- trigonal TiMoN2 (space group P-3m1): DFT (PBEsol) conventional cell volume (Z = 1) 38.34 Å³
- Ba3AsN (space group P63/mmc): r2SCAN+rVV10 conventional cell volume 298.0 Å³, number of atoms in the cell 10, volume per atom 29.80 Å³
- rhombohedral AgYS2 (space group R-3m): DFT (PBEsol) conventional cell volume (hexagonal axes, 12 atoms) 243.8 Å³
- A15 V3Sn: DFT (PBE) conventional cell volume (Z = 2) 122.2 Å³
- orthorhombic Ta2Rh5Ga (space group Pbam): DFT (r2SCAN) conventional cell volume (16 atoms) 232.6 Å³, volume per atom 14.54 Å³
- trigonal AlP2O6NH3F (space group P3): DFT (r2SCAN) conventional cell volume 140.3 Å³, number of formula units Z 1
- monoclinic Sb4Se3S3 (space group P2/m): PET-OMat-S+D3(BJ) (machine-learned potential) conventional cell volume 252.4 Å³, number of atoms in the cell 10
- BiRh3S6 (space group P212121): r2SCAN+rVV10 conventional cell volume 1460 Å³, number of formula units Z 8
- tetragonal Ta2O5 (space group I4/mmm): DFT (PBEsol) conventional cell volume 1582 Å³, number of atoms in the cell 112
- Ba5CaO6 (space group C2/m): DFT (r2SCAN) conventional cell volume 479.4 Å³, number of atoms in the cell 24
- hexagonal Au2AgGa (space group P-6m2): DFT (PBE) conventional cell volume (4 atoms) 70.98 Å³
- BaScAuTe3 (space group Cmcm): AM05 conventional cell volume (Z = 4) 710.3 Å³